First-principles data

Calculations on InPd6Zr in No. 123 with r²SCAN (remark: metallic, and in good metals electrons carry most of the heat) yield a Wiedemann–Franz electronic thermal conductivity at 300 K of 89 W m-1 K-1, a B/G ratio of 2.39, a P-wave velocity VP of 4.93 km s⁻¹, a shear wave velocity of 2.55 km s⁻¹, an average sound speed v_avg of 2.86 km s⁻¹, a Debye temp. of 338 K and an amorphous limit of the lattice thermal conductivity of 0.88 W m-1 K-1.
With r²SCAN, we obtain for PdPt7 in No. 225 (remark: metallic, and in good metals electrons carry most of the heat) a Wiedemann–Franz electronic thermal conductivity at 300 K of 64 W m-1 K-1, a B/G ratio of 4.26, a P-wave velocity VP of 4.08 km s⁻¹, a shear wave velocity of 1.72 km s⁻¹, an average sound speed v_avg of 1.95 km s⁻¹, a Debye temp. of 234 K and an amorphous limit of the lattice thermal conductivity of 0.68 W m-1 K-1.
Calculations on BaSi6 in No. 63 with r²SCAN (remark: metallic, and in good metals electrons carry most of the heat) yield a Wiedemann–Franz electronic thermal conductivity at 300 K of 23 W m-1 K-1, a B/G ratio of 1.72, a P-wave velocity VP of 6.22 km s⁻¹, a shear wave velocity of 3.56 km s⁻¹, an average sound speed v_avg of 3.96 km s⁻¹, a Debye temp. of 434 K and an amorphous limit of the lattice thermal conductivity of 1.0 W m-1 K-1.
With r²SCAN, we obtain for Mo4Nb3Ta2 in No. 164 (remark: metallic, and in good metals electrons carry most of the heat) a Wiedemann–Franz electronic thermal conductivity at 300 K of 81 W m-1 K-1, a B/G ratio of 3.08, a P-wave velocity VP of 5.34 km s⁻¹, a shear wave velocity of 2.54 km s⁻¹, an average sound speed v_avg of 2.86 km s⁻¹, a Debye temp. of 333 K and an amorphous limit of the lattice thermal conductivity of 0.89 W m-1 K-1.